Pnma Ni2Si(100) on C2/c GdNbO4(010)
functional: r²SCAN+rVV10
shortest film–substrate distance: 1.87 Å
interface dipole potential step ΔV: 0.52 eV